First-principles data

MgZnS2 (space group P-4m2), Li on Zn's site / r2SCAN with HSE06 band edges (remark: further charges may be stable) / E_ZPL (electron capture, initial charge 0) 2.97 eV / Franck–Condon shift for electron capture at charge 0 0.60 eV / mean phonon energy Eph for capture of an electron by the 0 charge state 32 meV / Huang–Rhys factor (lower bound) for electron capture in the 0 charge state 18.6 / classical activation energy for non-radiative electron capture by a centre of charge 0 2.33 eV / Eem (radiative e⁻ capture, initial charge 0) 2.37 eV